Simulation summary

Calculations on IrSiGe (Pmn2₁) with DFT-r2SCAN yield an average bond length from Si to its 6 closest atoms of 2.563 Å.